First-principles data

RuAl(100) on top of Sr2Nb2O7(010) / r²SCAN+rVV10 (remark: this method failed a lab check: work of separation) / work of interfacial separation 1.77 J/m^2